## rock-salt SnP (Fm-3m)
r²SCAN results
cell volume V (Z = 4): 171.0 Å³

## GdKTe4 (P4/nbm)
r2SCAN+rVV10 results
conventional cell volume: 405.5 Å³
number of formula units Z: 2